Calculated properties

compound & symmetry & method & result \\
\hline
TiMn2Co5 intermetallic & I4/mmm & r2SCAN + spin-orbit coupling & μ_orb of Ti (spins ∥ a) -0.012 Bohr magnetons \\
cesium thallium molybdenum chloride CsTlMoCl6 & P312 & r2SCAN + spin-orbit coupling & m_orb(Mo) for M ∥ c -0.106 Bohr magnetons; Mo orbital magnetic moment (spin quantization axis along [1 −1 0]) -0.111 Bohr magnetons \\
strontium rhodium fluoride SrRh2F11 & I4/mcm & r2SCAN + spin-orbit coupling & Rh orbital magnetic moment (spin quantization axis along [110]) 0.126 Bohr magnetons; m_orb(Rh) for M ∥ c 0.131 Bohr magnetons \\
Mg3TiCo2 intermetallic & Fd-3m & r2SCAN + spin-orbit coupling & μ_orb of Co (spins ∥ a) 0.056 Bohr magnetons \\
cobalt(II) sulfide (CoS) & P4/nmm & r2SCAN + spin-orbit coupling & m_orb(S) for M ∥ c 0.003 Bohr magnetons; μ_orb of S (spins ∥ a) 0.002 Bohr magnetons \\
CrPS & P2_13 & r2SCAN + spin-orbit coupling & μ_orb of Cr (spins ∥ a) -0.016 Bohr magnetons \\
Hf3Co2Ru intermetallic & P4/mmm & r2SCAN + spin-orbit coupling & m_orb(Co) for M ∥ c 0.067 Bohr magnetons; μ_orb of Co (spins ∥ a) 0.066 Bohr magnetons; μ_orb of Ru (spins ∥ a) 0.006 Bohr magnetons \\
TiFe2Pt9 intermetallic & P4/mmm & r2SCAN + spin-orbit coupling & μ_orb of Ti (spins ∥ a) 0.002 Bohr magnetons; m_orb(Ti) for M ∥ c -0.008 Bohr magnetons \\
YSc2Fe9 & R-3m & r2SCAN + spin-orbit coupling & m_orb(Sc) for M ∥ c -0.003 Bohr magnetons; μ_orb of Sc (spins ∥ a) -0.002 Bohr magnetons \\
Sc8CoPt2 intermetallic & C2/m & r2SCAN + spin-orbit coupling & orbital magnetic moment of cobalt with spins along the b axis 0.042 Bohr magnetons \\
ZrTaFe intermetallic & Imma & r2SCAN + spin-orbit coupling & orbital magnetic moment of iron with spins along the b axis 0.046 Bohr magnetons \\
NbMnCo4 & F-43m & r2SCAN + spin-orbit coupling & μ_orb of Nb (spins ∥ a) -0.022 Bohr magnetons; μ_orb of Mn (spins ∥ a) 0.019 Bohr magnetons; μ_orb of Co (spins ∥ a) 0.078 Bohr magnetons \\
Ta2Mn3Al & P63/mmc & r2SCAN + spin-orbit coupling & Ta orbital magnetic moment (spin quantization axis along [1 −1 0]) -0.002 Bohr magnetons \\
L12 CrPd3 & - & r2SCAN + spin-orbit coupling & μ_orb of Cr (spins ∥ a) 0.021 Bohr magnetons \\
CrRhSbO6 & P4_2nm & r2SCAN + spin-orbit coupling & m_orb(Cr) for M ∥ c -0.034 Bohr magnetons; m_orb(Rh) for M ∥ c 0.036 Bohr magnetons; μ_orb of Cr (spins ∥ a) -0.032 Bohr magnetons; μ_orb of Rh (spins ∥ a) 0.029 Bohr magnetons \\
TiVCo2 intermetallic & P4/mmm & r2SCAN + spin-orbit coupling & m_orb(V) for M ∥ c -0.003 Bohr magnetons; m_orb(Co) for M ∥ c 0.039 Bohr magnetons; μ_orb of Ti (spins ∥ a) -0.010 Bohr magnetons; μ_orb of V (spins ∥ a) -0.007 Bohr magnetons; μ_orb of Co (spins ∥ a) 0.038 Bohr magnetons \\
Rb3MoCl6 & P-31c & r2SCAN + spin-orbit coupling & m_orb(Mo) for M ∥ c -0.058 Bohr magnetons; Mo orbital magnetic moment (spin quantization axis along [1 −1 0]) -0.057 Bohr magnetons \\
Y4CoAl intermetallic & F-43m & r2SCAN + spin-orbit coupling & μ_orb of Co (spins ∥ a) 0.030 Bohr magnetons \\
CaNi2Pd intermetallic & R-3m & r2SCAN + spin-orbit coupling & m_orb(Ni) for M ∥ c 0.041 Bohr magnetons \\
Mn6RuPt intermetallic & P4/mmm & r2SCAN + spin-orbit coupling & μ_orb of Ru (spins ∥ a) 0.010 Bohr magnetons \\
Hf2CrIr intermetallic & Fm-3m & r2SCAN + spin-orbit coupling & μ_orb of Hf (spins ∥ a) -0.021 Bohr magnetons; μ_orb of Ir (spins ∥ a) 0.016 Bohr magnetons \\
Fe2CoIr5 intermetallic & I4/mmm & r2SCAN + spin-orbit coupling & m_orb(Fe) for M ∥ c 0.094 Bohr magnetons; μ_orb of Fe (spins ∥ a) 0.082 Bohr magnetons \\
MgCr2O4 & Cmcm & r2SCAN + spin-orbit coupling & m_orb(Cr) for M ∥ c -0.025 Bohr magnetons \\
MnIr4CuGa2 & P4/mmm & r2SCAN + spin-orbit coupling & m_orb(Mn) for M ∥ c 0.068 Bohr magnetons \\